First-principles data

* tetragonal intermetallic MnCoNi6 (P4/mmm, tetragonal): vdW-DF-C09 net moment per formula unit 8.56 μB
* C14 TaMn2: LDA total magnetic moment 0.00 μB/formula unit
* tetragonal CuAl3P2Se2 (P-4m2, tetragonal): HSE06 magnetic moment 0.00 μB per formula unit
* orthorhombic intermetallic Tl5PbBi2 (Pbam, orthorhombic): r2SCAN+rVV10 net magnetic moment 0.00 μB per formula unit
* hexagonal intermetallic LaNi (P6_3/mmc, hexagonal): r2SCAN net moment per formula unit 0.00 μB
* CaMgCd2O4 (Pmn21): r2SCAN net magnetisation 0.00 μB per formula unit
* orthorhombic intermetallic BaSr2Ag4 (Immm, orthorhombic): r2SCAN net moment 0.00 μB/formula unit
* Li2TcSi3 (P63/mmc): r2SCAN net magnetic moment 0.00 μB/formula unit
* SiIF5 (Cm): r2SCAN+D4 magnetic moment per formula unit 0.00 μB
* tetragonal yttrium manganese silicide (YMnSi) (P4/nmm, tetragonal): PBEsol (remark: other calculations of this phase find no net moment) total spin moment 1.83 μB per formula unit
* rhombohedral barium technetium oxide (Ba3Tc2O8) (R-3m, rhombohedral): r2SCAN net magnetic moment 0.00 μB per formula unit
* rock-salt tantalum monoxide: r2SCAN total magnetic moment 0.00 μB/formula unit